Computed values

MnCo₃Ga₄ in P4/mmm, tetragonal / PBEsol+DMFT at 600 K with a fixed double counting / proportion of states on the magnetic ions at the poorer edge of the DMFT band gap, defined as 0 if the gap is absent or set by a broad band 0.00 % / site-averaged persistent magnetic moment μ_Mn in DMFT 2.58 μ_B
Nb₈Ag in I4/mmm, tetragonal / HSE06 hybrid DFT / calculated band-gap energy 0.00 eV
Mg₃AuIn in C2/m, monoclinic / r2SCAN meta-GGA / C_abs/V of a small sphere in water (400–700 nm) 9.7 μm²/μm³ / C_abs/V of a small sphere in water (700–1350 nm) 4.2 μm²/μm³
TaS₄ in C2/c, monoclinic, T/K = 600 / r2SCAN+rVV10 / cubic anharmonic force as a percentage of the harmonic force at classical thermal displacements 23 / percentage of the inverse lifetime of heat-carrying phonons due to four-phonon collisions 16 / coherence contribution to lattice thermal conductivity in percent 6